We ran r2SCAN+rVV10 on trigonal SrMg₂N₂(0001) on a cubic Ge(111) substrate and found that its work of separation W_sep is 1.53 J/m2, its shortest nearest-neighbour distance across the interface is 1.90 angstrom and its interface dipole potential is -2.61 eV.